Calculated properties

Q: What does r2SCAN give for YBi7Ti6O24 (No. 1)?
A: The energy above hull is 1 meV/atom, the cohesive energy is 5.53 eV/atom, the density is 7.58 g/cm³ and the formation energy with spin-orbit coupling is -2.380 eV/atom.

Task: estimate the PBEsol result for SnSiO4 (Cmmm) (+1.5% shear strain between [001] and [010]).
Answer: energy relative to the unstrained cell 0.567 meV/atom and shear stress 1.207 GPa

Q: What does r2SCAN give for In6IrO12 (0001) (No. 148) (terminated by 3 O over 3 O and 3 In)?
A: The outer atoms move out from slab middle (O) is -0.08 Å.

Q: What does r2SCAN give for ScPd14Te (No. 123)?
A: The plasma frequency is 2.96 eV, the rms Fermi velocity is 2.45 ×10⁵ m/s, the resistivity times mean free path is 15.7 ×10⁻¹⁶ Ω m², the lowest plasma frequency is 2.77 eV, the highest plasma frequency is 3.05 eV and the resistivity times mean free path along best axis is 15.2 ×10⁻¹⁶ Ω m².